When hexagonal Y2O2Se (P6_3/mmc, hexagonal) (temperature: 300) is calculated with r²SCAN+rVV10, the lattice thermal conductivity along the most conductive direction at 300 K (BTE, r2SCAN) is 17.93 W/m-K, the κ_L (avg., isotopically pure, 300 K, r2SCAN-BTE) is 17.02 W/m-K, the four-phonon contribution to the total scattering rate of heat-carrying phonons at 300 K (BTE, r2SCAN) is 4.3 %, the r2SCAN BTE mean free path Λ_50 at 50% thermal conductivity accumulation at 300 K is 43.7 nm, the lattice thermal conductivity along the a axis at 300 K from the Boltzmann transport equation with r2SCAN is 17.93 W/m-K and the κ_ph(300 K) parallel to b from the Peierls–Boltzmann equation at the r²SCAN level is 17.93 W/m-K. We ran r2SCAN meta-GGA on hexagonal Zr3ReAl3Si2 (P-62m, hexagonal) and found that its volume per atom is 17.3 Å³/atom.